Calculated properties

Formula & Symmetry & System & measured & Functional & Remark & Result \\
\hline
monoclinic Gd$_2$MoO$_6$ & - & - & - & r2SCAN+U+rVV10 & - & density 7.17 g/cm³; energy above competing phases -58 meV/atom \\
Cs2PdBr4 & P4/mmm & - & - & r2SCAN+rVV10 & - & nearest neighbours (Pd–Br) 2.46 Å; nearest neighbours (Cs–Br) 3.64 Å \\
Mn6InGa3Al2 & Cm & - & - & DFT (r2SCAN) & - & net moment 1.61 μB per atom \\
CsHPtF$_6$ & C2 & Ga replacing Pt, 1 in 4 & - & DFT (r2SCAN) & - & substitution energy -4.26 eV \\
CH$_8$N$_4$O$_4$S & P$\bar{1}$ & - & - & r2SCAN+rVV10 & - & electrons per atom (filled shells, N 2p) 3.9; band centre from the valence band top (filled shells, N 2p) -5.59 eV; electrons per atom (filled shells, S 3p) 1.2; band centre from the valence band top (filled shells, S 3p) -5.64 eV \\
HfTiN2 & I41/amd & - & - & DFT (r2SCAN) & - & bulk modulus 279 GPa \\
Ba$_2$Zn$_4$InSn$_3$ & P$\bar{4}$m2 & - & - & DFT (r2SCAN) & - & mean Bader charge (Ba) 1.24 e; mean Bader charge (Zn) -0.13 e; mean Bader charge (In) -0.19 e; mean Bader charge (Sn) -0.59 e \\
Rb2Ag2ThS4 & C2/m & - & - & r2SCAN+rVV10 & - & electron mass (along b) 0.60 m_e; electron mass (at 14° from c) 0.61 m_e; electron mass (at 14° from the normal to the bc plane) 1.9 m_e \\
CaAgIn & Imm2 & - & - & DFT (r2SCAN) & - & energy of formation -0.46 eV per atom \\
CoFeS$_2$ & Aem2 & - & - & r2SCAN+rVV10 & - & electron mass (along b) 2.7 m_e; electron mass (along c) 5.7 m_e; electron mass (along a) 6.0 m_e \\
BaY$_2$CuO$_5$ & Pnma & - & - & r2SCANh & - & calculated least direct gap 3.03 eV \\
YAsTe & Pnma & - & - & r2SCAN with spin–orbit coupling & The undoped crystal's own electrons and holes change the coefficient by 10 μV/K or more up to 10²¹ per cm³ at 300 K, up to 10²¹ at 600 K and up to 10²¹ at 900 K, and the second set's often at heavier doping and lower temperature too. Those values, of which some even have their sign reversed, hang on the overlap, and on giving electrons and holes the same relaxation time. r2SCAN can close a real gap. HSE06 gives these bands no gap & undoped Seebeck coefficient with scattering by density of states (300 K) -71 μV/K; undoped Seebeck coefficient with scattering by density of states (600 K) -91 μV/K; undoped Seebeck coefficient with scattering by density of states (900 K) -91 μV/K \\
Li$_5$ReO$_6$ & C2/m & - & - & r2SCAN with spin–orbit coupling & - & valence spin splitting 0.00 meV; valence spin splitting coefficient α 0.00 eV Å; conduction spin splitting 0.00 meV; conduction spin splitting coefficient α 0.00 eV Å \\
rhombohedral KIO$_3$ & - & - & KIO3 (P1): optical gap 4.02 eV (single crystal, 298 K, optical absorption edge) & HSE06, corrected for spin-orbit coupling & - & calculated band gap 3.72 eV \\
Tm2ZnS4 & Pnma & - & - & r2SCAN shifted to the HSE06 gap & - & refractive index at long wavelengths 2.32; electronic permittivity 5.39; refractive index at 589 nm 2.43; birefringence at long wavelengths 0.012; birefringence at 589 nm 0.015; Abbe number 17 \\
TiRhPdAu & Pmmm & - & - & DFT (r2SCAN) & - & calculated band gap 0.00 eV \\
C12H8N4NiO2 & P21/c & - & - & r2SCAN+rVV10 & - & electrons per atom (filled shells, Ni 3d) 8.3; band centre from the valence band top (filled shells, Ni 3d) -1.77 eV; electrons per atom (filled shells, C 2p) 2.4; band centre from the valence band top (filled shells, C 2p) -5.75 eV; electrons per atom (filled shells, O 2p) 4.7; band centre from the valence band top (filled shells, O 2p) -4.33 eV \\
WCrIr6 & P4/mmm & - & - & DFT (r2SCAN) & - & colour CIELAB (L*) 83; colour CIELAB (a*) -1; colour CIELAB (b*) -1; colour CIELAB (C*) 2 \\
CaPb3Br8 & R-3m & - & - & r2SCAN+rVV10 shifted to the HSE06 gap & - & refractive index at long wavelengths 2.10; electronic permittivity 4.43; refractive index at 589 nm 2.20; birefringence at long wavelengths 0.058; birefringence at 589 nm 0.066; Abbe number 17 \\
LaYMg$_2$ & P4/mmm & - & - & DFT (r2SCAN) & - & plasma frequency 2.63 eV; rms Fermi velocity 2.99 ×10⁵ m/s; resistivity times mean free path 23.5 ×10⁻¹⁶ Ω m²; lowest plasma frequency 2.58 eV; highest plasma frequency 2.72 eV; resistivity times mean free path along best axis 19.7 ×10⁻¹⁶ Ω m² \\
MnIr$_2$ & Cmmm & +1.2% uniaxial strain along [010] & - & r2SCAN+rVV10 & - & calculated band gap 0.00 eV \\
CaY4S6 & Cmcm & - & - & DFT (r2SCAN) & - & reflectance (450 nm) 13 %; reflectance (550 nm) 12 %; reflectance (633 nm) 20 %; reflectance (650 nm) 21 % \\
PdGeO4 & C2/m & at 600 K & - & r2SCAN+rVV10 & - & lattice thermal conductivity (a) 3.2 W/(m K); lattice thermal conductivity (b) 37 W/(m K); lattice thermal conductivity (c) 39 W/(m K) \\
TiV2B2 & P4/mbm & - & - & DFT (r2SCAN) & - & bulk modulus 234 GPa \\